r2SCAN meta-GGA gives Pd9AlSn2 (#123) a volume of the unit cell of 186.2 Å³, a number of atoms in the cell of 12 and a volume per atom of 15.52 Å³. CHGNet 0.3.0 (machine-learned potential) gives Al5NP2As2 (#160) a volume of the unit cell (hexagonal axes) of 585.7 Å³, a number of atoms in the cell of 30 and a volume per atom of 19.52 Å³. r2SCAN meta-GGA predicts that KInI4 (#121) has a volume of the unit cell (12 atoms) of 588.1 Å³. r2SCAN meta-GGA gives Al4SiO8 (#14) a volume of the unit cell of 216.1 Å³, a number of formula units Z of 2 and a volume per atom of 8.310 Å³.